Simulation summary

r-boron monosulfide (space group R-3m), V<sub>S</sub> defect by r²SCAN+rVV10 with HSE06 band edges → unpaired electrons (charge +1) 1, unpaired electrons (charge 0) 0.00, unpaired electrons (charge -2) 0.00
rhombohedral Hg1 In4 P4 S1 (space group R3m) by Boltzmann equation in r²SCAN+rVV10 → share of the lattice thermal conductivity that is tunnelling between modes at 300 K by the Boltzmann equation in r2SCAN 1.34 %, ratio of the best direction's lattice thermal conductivity to the worst's at 300 K by the Boltzmann equation in r2SCAN 4.38, lattice thermal conductivity in its worst direction at 300 K by the Boltzmann equation in r2SCAN 1.47 W/(m K), mean width of the phonons, as a share of their frequency, at 300 K by the Boltzmann equation in r2SCAN 2.07 %, mean lattice thermal conductivity at 300 K by the Boltzmann equation in r2SCAN 4.79 W/(m K)
orthorhombic Hf-Fe-Ga compound Hf<sub>3</sub>Fe<sub>2</sub>Ga<sub>6</sub> (space group Pmmn) by r2SCAN → nearest neighbours (Fe–Ga) 2.48 Å, nearest neighbours (Ga–Ga) 2.54 Å, nearest neighbours (Hf–Ga) 2.71 Å
orthorhombic ordered Cd<sub>0.5</sub>Hg<sub>0.5</sub>S<sub>0.5</sub>Se<sub>0.5</sub> (space group Ima2), +2% biaxial strain in the (001) plane by r2SCAN → longest distance from Hg to its first shell of neighbours 2.674 Å, strain normal to the (001) plane -3.072 %
monoclinic zinc pyroarsenate (space group C2/m) by r2SCAN → electrons per atom (filled shells, Zn 3d) 9.9, band centre from the valence band top (filled shells, Zn 3d) -4.06 eV, electrons per atom (filled shells, As 4s) 0.5, band centre from the valence band top (filled shells, As 4s) -9.19 eV, electrons per atom (filled shells, As 4p) 1.2, band centre from the valence band top (filled shells, As 4p) -5.34 eV
rhombohedral ordered Si<sub>0.375</sub>Ge<sub>0.625</sub> (space group R3m), -1.5% biaxial strain in the (0001) plane by GFN1-xTB (tight binding) → volume 22.9 Å³/atom
tetragonal Hf-Sn compound HfSn<sub>2</sub> (space group I4/mmm) by HSE06 → density of states within about 0.2 eV of the Fermi level 0.745 states/eV per atom, mean Fermi velocity 6.055 10⁵ m/s
Ba2MgSeO6 (space group Fm-3m) by r2SCAN → lowest optical phonon at the zone centre (negative if imaginary) 138.8 cm⁻¹, mean lattice thermal conductivity at 300 K 8.450 W/(m K), mean lattice thermal conductivity at 300 K with a single isotope of each element 8.534 W/(m K)
monoclinic strontium palladium bromide Sr<sub>2</sub>PdBr (space group P2<sub>1</sub>/m) by r²SCAN+rVV10 → plasma frequency 2.39 eV, rms Fermi velocity 4.17 ×10⁵ m/s, resistivity times mean free path 38.2 ×10⁻¹⁶ Ω m², lowest plasma frequency 1.47 eV, highest plasma frequency 3.00 eV, resistivity times mean free path along best axis 25.5 ×10⁻¹⁶ Ω m²
monoclinic calcium aluminum tantalum oxide CaAlTaO<sub>5</sub> (space group C2/c) by B3PW91 → calculated widest gap near the Fermi level 5.792 eV, calculated gap between filled and empty levels 5.792 eV
orthorhombic C4 Co1 F3 O4 Si1 (space group Cmce) by r²SCAN+U+rVV10 → energy above hull 457 meV/atom, density 2.21 g/cm³
monoclinic gallium boride Ga<sub>2</sub>B (space group C2/c) by r2SCAN → calculated band gap 0.00 eV
rhombohedral yttrium bismuth magnesium oxide YBiMg<sub>2</sub>O<sub>6</sub> (space group R3), at 600 K by r2SCAN → frequency below which heat is carried (50%) 62 cm-1, frequency below which heat is carried (90%) 129 cm-1
rhombohedral Sc-Rh-Ir compound Sc<sub>4</sub>Rh<sub>2</sub>Ir (space group R-3m) by r2SCAN → electrons per atom (filled shells, Sc 3d) 1.8, band centre from the Fermi level (filled shells, Sc 3d) -2.13 eV, electrons per atom (filled shells, Rh 4d) 8.5, band centre from the Fermi level (filled shells, Rh 4d) -2.63 eV, electrons per atom (filled shells, Ir 5d) 8.2, band centre from the Fermi level (filled shells, Ir 5d) -2.82 eV
hexagonal Ag1 Ce3 S7 Si1 (space group P6<sub>3</sub>), at 300 K by r2SCAN → median speed (heat carriers along the best direction) 1.7 km/s, median lifetime (heat carriers along the best direction) 9.4 ps
triclinic yttrium bismuth oxide Y<sub>3</sub>BiO<sub>7</sub> (space group P-1) by r2SCAN → rms displacement at 298 K (O, a) 0.080 Å, rms displacement at 298 K (O, b) 0.083 Å, rms displacement at 298 K (O, c) 0.087 Å
rhombohedral Ag1 Br1 Cl2 (space group R-3m) by r²SCAN+rVV10 → volume 26.6 Å³/atom
Ir3Zn (space group P4/mmm) by LDA → density of states within about 0.2 eV of the Fermi level 0.689 states/eV per atom, mean Fermi velocity 5.107 10⁵ m/s
Hf3Ni3As4 (space group I-43d) by r2SCAN → volume 15.8 Å³/atom
3C-gallium monophosphide, nearest-neighbor Mg<sub>Ga</sub>–V<sub>Ga</sub> pair by HSE06 (remark: Mg_Ga–v_Ga can rearrange into a lower defect) → transition level above valence band (-2/-3) 1.38 eV, transition level below conduction band (-2/-3) 0.86 eV, transition level above valence band (-3/-4) 1.70 eV, transition level below conduction band (-3/-4) 0.54 eV
triclinic K1 Mn1 O8 S2 (space group P-1) by r²SCAN+U shifted to the HSE06 gap → refractive index at long wavelengths 1.69, electronic permittivity 2.87, refractive index at 589 nm 1.74, birefringence at long wavelengths 0.156, birefringence at 589 nm 0.200, Abbe number 14
Y4Cu3O4S4 (space group I-42m) by r2SCAN → resistivity times mean free path along worst axis 152 ×10⁻¹⁶ Ω m²
orthorhombic Ag1 H1 Se1 (space group Aem2), +3% biaxial strain in the (100) plane by rVV10 (remark: without LO-TO splitting) → highest zone-center phonon frequency 2212 cm-1
tetragonal Ti-Fe-Pd compound TiFePd<sub>6</sub> (space group P4/mmm), (113) surface by r²SCAN+rVV10 → work function 4.74 eV
tetragonal strontium manganese antimonide SrMnSb<sub>2</sub> (space group P4/nmm), (001) surface, top layer Sr, then Sb by r²SCAN+rVV10 → work function 2.76 eV
cubic cesium lithium iron bromide Cs<sub>2</sub>LiFeBr<sub>6</sub> (space group Fm-3m) by r²SCAN+U+rVV10 → distance to the next valence band of its spin 0.00 eV
AgAlSeTe (space group Cc) by PBEsol (remark: doubtful) → mean electronic relative permittivity 8.360, long-wavelength refractive index (mean over directions) 2.891
La2Pt2GeAs (space group P-6m2) by r2SCAN → bulk modulus 106 GPa
tetragonal Zn-In-Ga compound ZnIn<sub>2</sub>Ga (space group P4/mmm) by r2SCAN → states at the Fermi level 0.39 per eV per atom
Ca5N2Se2 (space group C2/m) by r2SCAN → hole mass (at 11° from the normal to the bc plane) 0.47 m_e, hole mass (along b) 1.9 m_e, hole mass (at 11° from c) 2.5 m_e
MnSi2 (space group P6422) by SevenNet-0 (machine-learned potential) → lowest optical phonon at the zone centre (negative if imaginary) 75.24 cm⁻¹
β-calcium tetraborate, V<sub>Ca</sub> defect, in the growth that favours it most by r²SCAN with HSE06 band edges → formation energy with Fermi level at valence band top (charge +2) 3.06 eV, formation energy with Fermi level at valence band top (charge -1) 5.10 eV, formation energy with Fermi level at valence band top (charge -2) 7.25 eV